LiInC [F4̄3m, no. 216] by PBEsol → cell volume V (Z = 4) 153.7 Å³, volume per atom 12.81 Å³